DFT results

hexagonal Nb16Sn5C12 in P-6m2, #187 was studied in r2SCAN+rVV10, where its ρ equals 8.12 g/cc, its formation energy with respect to competing phases equals 27 meV/atom, its atomization energy per atom equals 7.19 eV per atom and its N(EF) equals 0.39 per eV per atom.
Within r2SCAN+rVV10, tetragonal Rb2CdSnSe4 in I-42m, #121 is found to have an n-type DOS effective mass of 0.33 m0, an effective density of states in the conduction band at 300 K of 4.7e+18 cm^-3, an E_CB2 − E_CB1 of 1.55 eV, a mh of 1.2 m0, a valence band DOS mass of 2.8 m0 and a valence band effective density of states Nv at 300 K of 1.1e+20 cm^-3.